First-principles data

Calculations on As on O's site in cubic Y2O3 (Ia-3) with DD-RSH-CAM (remark: further charges may be stable) yield a transition level above valence band (+3/+1) of 3.18 eV, a transition level below conduction band (+3/+1) of 3.88 eV, a transition level above valence band (+1/-1) of 4.48 eV and a transition level below conduction band (+1/-1) of 2.57 eV.